Computed values

* Ti(SeO3)2 (P21/c), interstitial Li: r²SCAN with HSE06 band edges (remark: further charges may be stable) number of unpaired electrons in the +1 charge state 0.00, number of unpaired electrons in the 0 charge state 1
* ordered ZnSiAs0.5P1.5 (C2, no. 5), point defect v_Si: r²SCAN with HSE06 band edges (remark: further charges may be stable) number of unpaired electrons in the +2 charge state 0.00, number of unpaired electrons in the +1 charge state 1, number of unpaired electrons in the 0 charge state 0.00, number of unpaired electrons in the -3 charge state 1
* ordered Mg0.4Zn0.6Se0.2S0.8 (I-4m2, no. 119), point defect Li_Mg: r²SCAN with HSE06 band edges (remark: further charges may be stable) number of unpaired electrons in the 0 charge state 1, number of unpaired electrons in the -1 charge state 0.00
* CuGaMg2S4 (I-42m, no. 121), point defect Mg_Ga: r²SCAN with HSE06 band edges (remark: further charges may be stable) number of unpaired electrons in the 0 charge state 1, number of unpaired electrons in the -1 charge state 0.00
* CaO4Sc2 (Fd-3m, no. 227), point defect v_Sc: r²SCAN with HSE06 band edges number of unpaired electrons in the +3 charge state 0.00, number of unpaired electrons in the +1 charge state 0.00, number of unpaired electrons in the -2 charge state 1, number of unpaired electrons in the -3 charge state 0.00
* Au2O11Se4 (C2/c, no. 15), point defect Cu_i: r²SCAN with HSE06 band edges (remark: further charges may be stable) number of unpaired electrons in the +2 charge state 1, number of unpaired electrons in the +1 charge state 0.00, number of unpaired electrons in the 0 charge state 1
* ZnAl2O4 spinel (Fd-3m), Zn on Al's site: r²SCAN with HSE06 band edges (remark: further charges may be stable) number of unpaired electrons in the 0 charge state 1, number of unpaired electrons in the -1 charge state 0.00
* AlAsSeZn (R3m, no. 160), point defect v_Zn: r²SCAN with HSE06 band edges (remark: further charges may be stable) number of unpaired electrons in the -1 charge state 1, number of unpaired electrons in the -2 charge state 0.00
* AgGaMg2Te4 (I-42m, no. 121), point defect v_Mg: r²SCAN+rVV10 with HSE06 band edges (remark: further charges may be stable) number of unpaired electrons in the -1 charge state 1, number of unpaired electrons in the -2 charge state 0.00
* TlHCO2 (Pnna), H vacancy: r²SCAN with HSE06 band edges number of unpaired electrons in the +1 charge state 0.00, number of unpaired electrons in the 0 charge state 1, number of unpaired electrons in the -1 charge state 0.00
* delafossite CuAlO2 (R-3m), Al vacancy: r²SCAN with HSE06 band edges (remark: further charges may be stable) number of unpaired electrons in the -1 charge state 2, number of unpaired electrons in the -2 charge state 1, number of unpaired electrons in the -3 charge state 0.00
* CaP2SrZn (Cmc2_1, no. 36), point defect Cr_Zn: r²SCAN with HSE06 band edges number of unpaired electrons in the +1 charge state 3, number of unpaired electrons in the 0 charge state 4, number of unpaired electrons in the -1 charge state 5
* ScInTe3 (Cmc21), In on Sc's site: r²SCAN+rVV10 with HSE06 band edges number of unpaired electrons in the 0 charge state 0.00, number of unpaired electrons in the -1 charge state 1
* Na2O5Te2 (C2/c, no. 15), point defect O_i: r²SCAN with HSE06 band edges (remark: further charges may be stable) number of unpaired electrons in the 0 charge state 0.00, number of unpaired electrons in the -1 charge state 1, number of unpaired electrons in the -2 charge state 0.00
* ZnGa2S4 (P-42m), Li on Zn's site: r²SCAN with HSE06 band edges (remark: further charges may be stable) number of unpaired electrons in the 0 charge state 1, number of unpaired electrons in the -1 charge state 0.00
* H-LaBO3 (P21/m), interstitial O: r²SCAN with HSE06 band edges (remark: further charges may be stable) number of unpaired electrons in the +1 charge state 1, number of unpaired electrons in the 0 charge state 0.00, number of unpaired electrons in the -2 charge state 0.00